First-principles data

* Ba2InVO6 (P4/mmm): GGA-PBEsol unit-cell volume 134.2 Å³, number of atoms in the cell 10
* trigonal GaInN2 (P3m1): LDA volume of the conventional unit cell 52.73 Å³, number of atoms in the cell 4, volume per atom 13.18 Å³
* tetragonal NbTiZn6 (P4/mmm): TPSS volume of the unit cell (8 atoms) 116.1 Å³
* cubic NbNiSn (F-43m): LDA cell volume V 204.0 Å³, number of atoms in the cell 12
* Co2FeGa (P4/mmm): r²SCAN unit cell volume (4 atoms) 46.60 Å³
* Ag2Te (F-43m): r²SCAN unit-cell volume 287.8 Å³, number of atoms in the cell 12
* orthorhombic Co6CuPd (Pmm2): GGA-PBEsol unit cell volume 88.59 Å³, number of formula units Z 1
* tetragonal In2Sc3Zn (P4/mmm): GGA-PBEsol unit-cell volume 122.2 Å³, number of atoms in the cell 6, volume per atom 20.36 Å³
* rhombohedral Au7Ge2K4 (R-3m): GGA-PBE unit-cell volume (hexagonal axes) 1072 Å³, number of formula units Z 3, volume per atom 27.50 Å³
* orthorhombic Al2GdPt (Cmcm): r²SCAN cell volume V (16 atoms) 310.9 Å³
* hcp Lu: r²SCAN volume of the unit cell (2 atoms) 57.99 Å³, volume per atom 28.99 Å³
* WGa12 (Im-3): BEEF-vdW (remark: doubtful: this method may have relaxed the cell to another structure than the given one) cell volume (Z = 2) 489.4 Å³, volume per atom 18.82 Å³